DFT results

[SevenNet-0+D3(BJ) (machine-learned potential)] CuBiSeTe (space group R-3m, rhombohedral), sheet, 1L nanosheet: cleavage energy = 0.4 J/m²
[rVV10] ThSe2Cl2 (space group C2/m, monoclinic), sheet, 1L nanosheet: cleavage energy = 0.3 J/m²
[r2SCAN+D3(BJ)] MgTe (space group R-3m), sheet, 3 layers: cleavage energy = 0.2 J/m²
[r2SCAN+rVV10] TiSn4S9Se (space group Cm), sheet, 1 layer: cleavage energy = 0.3 J/m²
[PET-MAD-S 1.6+D3(BJ) (machine-learned potential)] ordered W0.5Mo0.5S2 (space group Pc, monoclinic), sheet, N = 2 layers: cleavage energy = 0.5 J/m²
[r2SCAN+D3(BJ)] W4MoS6Te4 (space group Cm, monoclinic), sheet, N = 2 layers: cleavage energy = 0.5 J/m²
[rev-vdW-DF2] AA-stacked graphite (C), sheet, N = 4 layers: cleavage energy = 0.3 J/m²
[rVV10] VSnS4 (space group Pmn2_1, orthorhombic), sheet, 1L nanosheet: cleavage energy = 0.4 J/m²
[rVV10] InGaS2Se (space group Cmc2_1, orthorhombic), sheet, 1L nanosheet: cleavage energy = 0.4 J/m²
[rVV10] Hf2TiTe6 (space group R-3, rhombohedral), sheet, N = 2 layers: cleavage energy = 0.5 J/m²
[optB88-vdW] FeMoO4Cl (space group P4/nmm), sheet, 1 layer (remark: not the ground state): cleavage energy = 0.6 J/m²
[HSE06+D3] In2SeS (space group P63mc), sheet, 2 layers: cleavage energy = 0.2 J/m²
[HSE06+D3] H2P2ZrO6 (space group P-3, trigonal), sheet, N = 2 layers: cleavage energy = 0.2 J/m²
[r2SCAN+rVV10] MnSnSe4 (space group P2/m, monoclinic), sheet, N = 2 layers: cleavage energy = 0.3 J/m²
[PET-OMat-S+D3(BJ) (machine-learned potential)] Ga4SeS3 (space group C2/m), sheet, 2 layers: cleavage energy = 0.3 J/m²
[HSE06+D3] Ga6Te5Se (space group Cm), sheet, 2 layers: cleavage energy = 0.2 J/m²
[rVV10] ZrTiSe2Te2 (space group Pm), sheet, 1 layer: cleavage energy = 0.4 J/m²
[r2SCAN+D3(BJ)] 1T-Ta2CS2, sheet, 1L nanosheet: cleavage energy = 0.5 J/m²